Simulation summary

We ran r2SCAN with HSE06's shift on amorphous La36Hf35Ta29 oxide (remark: a learned potential made the glass) and found that its calculated Tauc-plot optical bandgap is 5.243 eV and its refractive index at 633 nm is 2.055.
When amorphous In0.55Zn0.35W0.1O1.475 is calculated with r2SCAN with HSE06's shift (remark: a learned potential made the glass), the calculated Tauc-plot optical bandgap is 2.550 eV and the refractive index at 633 nm is 2.121.
We ran r2SCAN with HSE06's shift on amorphous Ge0.32Se0.63S0.05 (remark: a learned potential made the glass; this method failed a lab check: Tauc gap, between like materials) and found that its calculated Tauc-plot optical bandgap is 1.453 eV.
We ran r2SCAN with HSE06's shift on amorphous Hf0.91La0.09O1.955 (remark: a learned potential made the glass) and found that its calculated Tauc-plot optical bandgap is 5.545 eV and its refractive index at 633 nm is 2.088.
We ran r2SCAN with HSE06's shift on amorphous Ge43Sb7S50 (remark: a learned potential made the glass; this method failed a lab check: Tauc gap, between like materials) and found that its calculated Tauc-plot optical bandgap is 0.974 eV.
When amorphous Ta93Si7 oxide is calculated with r2SCAN with HSE06's shift (remark: a learned potential made the glass), the calculated Tauc-plot optical bandgap is 4.722 eV and the refractive index at 633 nm is 2.053.
We ran r2SCAN with HSE06's shift on amorphous SiBaOxNy (Si:Ba = 71:29, O:N = 55:45) (remark: a learned potential made the glass) and found that its calculated Tauc-plot optical bandgap is 4.653 eV and its refractive index at 633 nm is 1.800.
We ran r2SCAN with HSE06's shift on amorphous Bi0.53Ga0.21Ta0.18Pb0.08O1.64 (remark: a learned potential made the glass) and found that its calculated Tauc-plot optical bandgap is 3.724 eV and its refractive index at 633 nm is 2.257.
When amorphous Y0.56Hf0.27Al0.12Ta0.05O1.685 is calculated with r2SCAN with HSE06's shift (remark: a learned potential made the glass), the calculated Tauc-plot optical bandgap is 5.305 eV and the refractive index at 633 nm is 1.993.
When amorphous HfLaAlOxNy (Hf:La:Al = 43:31:26, O:N = 69:31) is calculated with r2SCAN with HSE06's shift (remark: a learned potential made the glass), the calculated Tauc-plot optical bandgap is 3.74 eV and the refractive index at 633 nm is 2.185.
When amorphous Ge27In19Te54 is calculated with r2SCAN with HSE06's shift (remark: a learned potential made the glass; this method failed a lab check: Tauc gap, between like materials), the calculated Tauc-plot optical bandgap is 0.512 eV.
We ran r2SCAN with HSE06's shift on amorphous Al59Si16Ba14Sc11 oxide (remark: a learned potential made the glass) and found that its calculated Tauc-plot optical bandgap is 5.95 eV and its refractive index at 633 nm is 1.694.
We ran r2SCAN with HSE06's shift on amorphous Ge15Te46Se39 (remark: a learned potential made the glass; this method failed a lab check: Tauc gap, between like materials) and found that its calculated Tauc-plot optical bandgap is 0.896 eV.
We ran r2SCAN with HSE06's shift on amorphous Bi0.52Al0.32Zr0.16O1.58 (remark: a learned potential made the glass) and found that its calculated Tauc-plot optical bandgap is 3.524 eV and its refractive index at 633 nm is 2.196.
We ran r2SCAN with HSE06's shift on amorphous SiAlOxNy (Si:Al = 87:13, O:N = 78:22) (remark: a learned potential made the glass) and found that its calculated Tauc-plot optical bandgap is 5.637 eV and its refractive index at 633 nm is 1.625.
We ran r2SCAN with HSE06's shift on amorphous Nb0.26Pb0.16Te0.58O1.97 (remark: a learned potential made the glass) and found that its calculated Tauc-plot optical bandgap is 3.683 eV and its refractive index at 633 nm is 2.187.
When amorphous SiAlOxNy (Si:Al = 60:40, O:N = 40:60) is calculated with r2SCAN with HSE06's shift (remark: a learned potential made the glass), the calculated Tauc-plot optical bandgap is 4.99 eV and the refractive index at 633 nm is 1.875.
When amorphous Zr0.38Hf0.37Ti0.25O2 is calculated with r2SCAN with HSE06's shift (remark: a learned potential made the glass), the calculated Tauc-plot optical bandgap is 4.437 eV and the refractive index at 633 nm is 2.206.
We ran r2SCAN with HSE06's shift on amorphous Hf0.7Ti0.3O2 (remark: a learned potential made the glass) and found that its calculated Tauc-plot optical bandgap is 4.342 eV and its refractive index at 633 nm is 2.150.
We ran r2SCAN with HSE06's shift on amorphous Ge52Zr25La23 oxide (remark: a learned potential made the glass) and found that its calculated Tauc-plot optical bandgap is 5.138 eV and its refractive index at 633 nm is 1.921.